DFT results

According to r²SCAN, BaAu₂Ga₂ (P4/nmm, #129) has a convex hull distance ΔE_hull of 0.0 meV/atom, an E_coh of 3.54 eV/atom, a density of states at the Fermi energy of 0.53 per eV per atom, a γ_band of 6.30 mJ/(mol K²), a mass per unit volume of 9.74 g/cm³ and a formation energy per atom including spin-orbit coupling of -0.639 eV/atom. According to r²SCAN, PdPtZn4 (C2/m) has a convex hull distance ΔE_hull of 46 meV/atom, an E_coh of 3.06 eV/atom, a density of states at the Fermi energy of 0.27 per eV per atom, a γ_band of 3.84 mJ/(mol K²), a mass per unit volume of 11.11 g/cm³ and a formation energy per atom including spin-orbit coupling of -0.435 eV/atom. At the r²SCAN level, LiMnTeO₆ (P312, #149) shows a convex hull distance ΔE_hull of 135 meV/atom, an E_coh of 4.10 eV/atom, a density of states at the Fermi energy of 0.43 per eV per atom, a γ_band of 9.00 mJ/(mol K²), a mass per unit volume of 4.86 g/cm³ and a formation energy per atom including spin-orbit coupling of -1.409 eV/atom. According to r2SCAN+U, Sr₂MnIrO₆ (I4/m, #87) has a convex hull distance ΔE_hull of 19 meV/atom, a density of states at the Fermi energy of 0.42 per eV per atom, a γ_band of 9.8 mJ/(mol K²), a mass per unit volume of 7.08 g/cm³ and a formation energy per atom including spin-orbit coupling of -2.237 eV/atom. According to r²SCAN, CaIrSi2 (Cmcm) has a convex hull distance ΔE_hull of 19 meV/atom, an E_coh of 5.44 eV/atom, a density of states at the Fermi energy of 0.39 per eV per atom, a γ_band of 3.68 mJ/(mol K²), a mass per unit volume of 6.55 g/cm³ and a formation energy per atom including spin-orbit coupling of -0.792 eV/atom. At the r²SCAN level, platinum monoboride (PtB) (P3̄m1, #164) shows a convex hull distance ΔE_hull of 9 meV/atom, an E_coh of 6.14 eV/atom, a density of states at the Fermi energy of 0.08 per eV per atom, a γ_band of 0.40 mJ/(mol K²), a mass per unit volume of 14.73 g/cm³ and a formation energy per atom including spin-orbit coupling of -0.191 eV/atom. As measured, PtB (P63/mmc) has a density of 17.253 g/cm³ (X-ray). According to r2SCAN+rVV10, MgSn₄Se₅ (R3̄m, #166) has a convex hull distance ΔE_hull of 68 meV/atom, an E_coh of 3.53 eV/atom, a density of states at the Fermi energy of 0.019 per eV per atom, a γ_band of 0.4 mJ/(mol K²), a mass per unit volume of 5.78 g/cm³ and a formation energy per atom including spin-orbit coupling of -0.600 eV/atom. According to r²SCAN, Pd₆Au₂Bi (C2/m, #12) has a convex hull distance ΔE_hull of 48 meV/atom, an E_coh of 3.88 eV/atom, a density of states at the Fermi energy of 0.47 per eV per atom, a γ_band of 9.99 mJ/(mol K²), a mass per unit volume of 13.8 g/cm³ and a formation energy per atom including spin-orbit coupling of -0.106 eV/atom. According to r²SCAN, AgGeIrO₆ (C2/c, #15) has a convex hull distance ΔE_hull of 90 meV/atom, an E_coh of 4.32 eV/atom, a density of states at the Fermi energy of 0.11 per eV per atom, a γ_band of 2.25 mJ/(mol K²), a mass per unit volume of 7.52 g/cm³ and a formation energy per atom including spin-orbit coupling of -0.895 eV/atom. According to r²SCAN, Sr₂MgIr₂Ga (Ibam, #72) has a convex hull distance ΔE_hull of 51 meV/atom, an E_coh of 4.15 eV/atom, a density of states at the Fermi energy of 0.25 per eV per atom, a γ_band of 3.60 mJ/(mol K²), a mass per unit volume of 7.85 g/cm³ and a formation energy per atom including spin-orbit coupling of -0.391 eV/atom. At the r²SCAN level, Pd4AgAu (Cmmm) shows a convex hull distance ΔE_hull of 14 meV/atom, an E_coh of 3.84 eV/atom, a density of states at the Fermi energy of 0.96 per eV per atom, a γ_band of 13.56 mJ/(mol K²), a mass per unit volume of 12.88 g/cm³ and a formation energy per atom including spin-orbit coupling of -0.059 eV/atom. According to r²SCAN, ScCrPd₁₄ (P4/mmm, #123) has a convex hull distance ΔE_hull of 15 meV/atom, an E_coh of 4.32 eV/atom, a density of states at the Fermi energy of 1.23 per eV per atom, a γ_band of 46.2 mJ/(mol K²) and a mass per unit volume of 10.93 g/cm³.